{"formula": "Co₅Si", "sg": "Cmmm", "xc": "PBEsol+DMFT", "linear specific heat coefficient γ [mJ/(mol K²)]": 46.380}
{"formula": "Y₃MgIr₂PtZn₂", "sg": "Amm2", "xc": "DFT-r2SCAN", "formation energy relative to the convex hull [meV per atom]": 8, "atomization energy per atom [eV per atom]": 4.94, "DOS(EF) [per eV per atom]": 0.59, "bare linear specific-heat coefficient γb [mJ/(mol K²)]": 12.51, "density [g/cm³]": 9.44, "formation energy with SOC [eV per atom]": -0.808}